Calculated properties

HSE06 hybrid DFT run on SrMgCu2Si2 (P-3m1) finished: volume of the conventional unit cell = 110.9 Å³, number of atoms in the cell = 6
DFT-LDA run on AgKO2 (Cmcm) finished: unit cell volume (Z = 4) = 274.9 Å³, volume per atom = 17.18 Å³
DFT-LDA run on Sn2Te (Cmcm) finished: volume of the conventional unit cell (Z = 4) = 410.2 Å³, volume per atom = 34.18 Å³
WC run on Mo3N4Zr (P2/m) finished: unit-cell volume (Z = 1) = 83.33 Å³, volume per atom = 10.42 Å³
DFT (PBEsol) run on AlNbW2 (Immm) finished: volume of the conventional unit cell = 126.3 Å³, number of formula units Z = 2
r2SCAN meta-GGA run on NbMoWPt2Si6 (P1) finished: volume of the conventional unit cell = 159.1 Å³, number of formula units Z = 1
PET-OMat-S (machine-learned potential) run on GePd2Si (Cm) finished: conventional cell volume = 507.6 Å³, number of formula units Z = 8
r2SCAN meta-GGA run on BiLuO6Sr2 (P21/c) finished: unit-cell volume (Z = 2) = 290.2 Å³
DFT (PBEsol) run on Hg2Mn5S6Se (Imm2) (remark: not the ground state) finished: volume of the conventional unit cell = 632.4 Å³, number of formula units Z = 2
DFT (PBE) run on Ti (Fm-3m) finished: cell volume V (4 atoms) = 69.36 Å³, volume per atom = 17.34 Å³
r2SCAN meta-GGA run on AgLiSe (Fddd) finished: conventional cell volume (48 atoms) = 1029 Å³
DFT (PBEsol) run on C3N6Sc2 (R-3c) finished: conventional cell volume (hexagonal axes, Z = 6) = 883.2 Å³, volume per atom = 13.38 Å³
r2SCAN+rVV10 run on CaCl3Rb (Pnma) finished: unit-cell volume (20 atoms) = 587.2 Å³, volume per atom = 29.36 Å³
DFT (PBEsol) run on CdSe3Zn2 (I-4m2) finished: cell volume (12 atoms) = 291.4 Å³, volume per atom = 24.28 Å³
r2SCAN meta-GGA run on CaN31Pm31S (I4mm) finished: unit cell volume (128 atoms) = 2144 Å³
r2SCAN+U run on CdCl8Li2U (P2/m) finished: unit cell volume (Z = 1) = 300.0 Å³
DFT (PBE) run on LaOs2P2 (I4/mmm) finished: unit cell volume (Z = 2) = 181.1 Å³, volume per atom = 18.11 Å³
DFT (PBE) run on β-tin Si (I41/amd) finished: unit cell volume (4 atoms) = 61.72 Å³, volume per atom = 15.43 Å³
r2SCAN meta-GGA run on Be2HN (R-3m) finished: conventional cell volume (hexagonal axes, 12 atoms) = 83.76 Å³
DFT (PBEsol) run on Co2InNb2 (P4/mbm) finished: unit-cell volume = 148.7 Å³, number of formula units Z = 2
PET-MAD-S 1.6 (machine-learned potential) run on AsIn6N5 (Cm) finished: cell volume (Z = 2) = 415.1 Å³
HSE06 hybrid DFT run on Ca2Cl2SiSr (Immm) finished: unit cell volume (Z = 2) = 343.5 Å³, volume per atom = 28.63 Å³
r2SCAN meta-GGA run on NaPdSb (F-43m) finished: unit cell volume = 264.0 Å³, number of formula units Z = 4
r2SCAN meta-GGA run on MgO4Rb2Si (Cmc21) finished: conventional cell volume (32 atoms) = 539.8 Å³